Calculated properties

Y5Rh6In (No. 71); r2SCAN meta-GGA; bulk modulus 123 GPa
Hf2Zr2TaS10 (No. 164), neutral S vacancy (VS) (site 2 of 5), 45-atom supercell; rVV10; electronic density of states near the Fermi level (within about 0.4 eV) 0.220 states/eV per atom
ZnSb2O6 (No. 162); r2SCAN meta-GGA; E(VB) − E(VB−1) 0.18 eV
CrAlSi (No. 43); r2SCAN meta-GGA; chromium electric field gradient (V_zz) -1.95 ×10²¹ V/m²; Cr-site field-gradient asymmetry parameter 0.23; magnitude of C_Q(Cr) 7.09 MHz; frequency of the uppermost Cr NQR line 3.57 MHz; aluminum electric field gradient (V_zz) -1.99 ×10²¹ V/m²; Al-site field-gradient asymmetry parameter 0.05
Y3InO (No. 40); r2SCAN+rVV10; magnitude of C_Q(O) 0.950 MHz; frequency of the uppermost O NQR line 0.285 MHz
GdCrSeO6 (No. 163); r2SCAN+U; average partial charge on gadolinium by Bader partitioning 2.30 e; average partial charge on chromium by Bader partitioning 1.89 e; average partial charge on selenium by Bader partitioning 2.91 e; average partial charge on oxygen by Bader partitioning -1.18 e
LaMg6Ni6 (Immm); r2SCAN meta-GGA; lanthanum electric field gradient (V_zz) -0.80 ×10²¹ V/m²; La-site field-gradient asymmetry parameter 0.20; magnitude of C_Q(La) 3.99 MHz; frequency of the uppermost La NQR line 0.851 MHz
KSnH (No. 11); TASK; calculated minimum direct band gap 1.239 eV
ZrCuAu2 (Pmmn); r2SCAN meta-GGA; g(E_F) 0.45 per eV per atom
ScZr3C3N (No. 160); r2SCAN meta-GGA; formation energy -1.2 eV atom⁻¹
orthorhombic Ni3B (011) deposited on cubic ZnTe (110); r2SCAN+rVV10 with HSE06 band edges (remark: this method failed a lab check: a barrier's change between two metals on one substrate); n-type barrier height 1.12 eV; p-type barrier height 0.92 eV
NpZnGe2 (No. 123); r2SCAN meta-GGA; average vacancy-set energy 1.24 eV
TiVN2 (No. 166); r2SCAN meta-GGA; largest atomic magnetic moment 1.40 Bohr magnetons; saturation magnetization 0.00 T; absolute value of the spin polarization at E_F 0.00 %; E(lowest non-FM order) − E(FM) -197 meV per magnetic atom
BaSc8C4 (P21/m); r2SCAN meta-GGA; largest atomic magnetic moment 0.12 Bohr magnetons; saturation magnetization 0.00 T; absolute value of the spin polarization at E_F 0.00 %
Rb3HTe (No. 221); r2SCAN+rVV10; mean atoms-in-molecules (AIM) basin volume for Rb 29.6 Å³; mean atoms-in-molecules (AIM) basin volume for H 15.0 Å³; mean atoms-in-molecules (AIM) basin volume for Te 66.5 Å³
Bi2AlSe4Br (No. 12); r2SCAN+rVV10; E_above_hull 20 meV/atom; crystal binding energy relative to isolated atoms 3.32 eV atom⁻¹; theoretical density 6.70 g/cc; formation energy per atom including spin-orbit coupling -0.613 eV atom⁻¹
GaAl4AsSb4 (No. 160); DFT (PBEsol); calculated band gap 0.0 eV
BaPtZn (No. 187); BLYP; bulk modulus 53 GPa
ScZr6N8 (No. 225); r2SCAN meta-GGA; theoretical density 6.25 g/cc; formation energy with respect to competing phases 28 meV/atom; crystal binding energy relative to isolated atoms 7.00 eV atom⁻¹; DOS at E_F 0.16 per eV per atom
TiCoRhSi (No. 65), (2+2) SL; PET-OMat-S (machine-learned potential); V/N 13 A^3/atom
Fe2O2(TeO3) (P21/c), at 600 K; r2SCAN+U; κ_L 2.5 W/(m·K); lattice thermal conductivity κ_l in the absence of isotopic disorder 2.5 W/(m·K); κ_L at 100 nm grain size 2.0 W/(m·K); phononic thermal diffusivity 0.80 mm²/s; C_V 3.05 MJ/(m³ K); anharmonic phonon linewidth as a percentage of phonon frequency (weighted by heat capacity) 5.0
ordered In1.75Ga0.25O3 (No. 15), Ga vacancy (VGa), in the growth regime where the defect forms most readily; r2SCAN with HSE06 band edges; energy of defect formation with the Fermi level at the gap centre 6.14 eV
Hf2NbGa (No. 123); r2SCAN meta-GGA; unscreened intraband plasma energy 4.82 eV; lowest of the three principal unscreened plasma energies 3.18 eV; lowest plasmon energy 18.05 eV; absorptance averaged over the solar spectrum in the opaque limit 43 %; visible light transmission (VLT) through a 10 nm film 25 %; hyperbolic window width 0.00 eV
ordered Mg0.75Zn0.25Te (No. 215), Te vacancy (VTe), in the growth regime where the defect forms most readily; r2SCAN+rVV10 with HSE06 band edges; energy of formation for net charge +2 with the electron chemical potential at the VBM -0.02 eV; energy of formation for net charge +1 with the electron chemical potential at the VBM 1.46 eV; energy of formation for net charge 0 with the electron chemical potential at the VBM 2.74 eV; energy of formation for net charge -1 with the electron chemical potential at the VBM 5.13 eV; energy of formation for net charge -2 with the electron chemical potential at the VBM 7.77 eV